Calculated properties

formula & symmetry & method & result \\
\hline
GeBi2Se2Te2 & R-3m & MS-B86bl & unit cell volume (hexagonal axes, 21 atoms) 586.6 Å³; volume per atom 27.93 Å³ \\
BaAg3Sb2 & C2/m & MACE-MPA-0 (machine-learned potential) & unit cell volume 638.5 Å³; number of formula units Z 4; volume per atom 26.61 Å³ \\
SbSeI (antimony selenoiodide) & F-43m & r2SCAN+rVV10 & unit cell volume 1710 Å³; number of formula units Z 16; volume per atom 35.63 Å³ \\
HfCo2 & Fd-3m & PBEsol & unit cell volume (24 atoms) 312.1 Å³ \\